DFT results

At the DFT-LDA level, Sn [P6_3/mmc, No. 194] shows a volume of the conventional unit cell (8 atoms) of 273.5 Å³. At the rev-vdW-DF2 level, Hf2Ti2SnS10 [C2/m] shows a volume of the conventional unit cell of 632.6 Å³, a number of formula units Z of 2 and a volume per atom of 21.09 Å³. According to PET-OMat-S (machine-learned potential), SrBaTe2 [P4/mmm, No. 123] has a volume of the conventional unit cell of 165.9 Å³ and a number of formula units Z of 1. According to MACE-MPA-0 (machine-learned potential), Co6PtPd [P4/mmm] has a volume of the conventional unit cell (Z = 1) of 97.68 Å³.